Simulation summary

| Compound | Symmetry | Method | Result |
|---|---|---|---|
| Li2MgCdCl6 | R3 | r²SCAN | volume of the unit cell (hexagonal axes, 30 atoms) 624.0 Å³; volume per atom 20.80 Å³ |
| ZrPd8Cu2 | C2/m | r²SCAN | cell volume (22 atoms) 326.0 Å³; volume per atom 14.82 Å³ |